Computed values

formula, symmetry, theory, result
LaFeCN, P4/nmm, DFT (PBEsol), unit cell volume 95.09 Å³; number of formula units Z 2
tetragonal Y6Pd4MgGa, "I4/mmm, no. 139", DFT (r2SCAN), cell volume (24 atoms) 542.4 Å³